{"compound": "Ra2HfWO6", "space_group": "P4/mbm", "method": "r²SCAN+U", "volume of the unit cell (Z = 2) [Å³]": 292.2, "volume per atom [Å³]": 14.61}
{"compound": "Mo2S3Se", "space_group": "No. 25", "method": "MACE-MPA-0+D3(BJ) (machine-learned potential)", "conventional cell volume [Å³]": 219.6, "number of formula units Z": 2}